DFT results

Crystal, Symmetry, Theory, Result
cubic MgRhAuZn, "F-43m, cubic", r2SCAN, volume-normalised absorption cross-section of a small spherical particle in water over 400–700 nm 23 μm²/μm³; volume-normalised absorption cross-section of a small spherical particle in water over 700–1350 nm 6.3 μm²/μm³
orthorhombic ScPt, "Pnma, orthorhombic", r2SCAN, average Bader volume of Sc 10.6 Å^3; average Bader volume of Pt 26.4 Å^3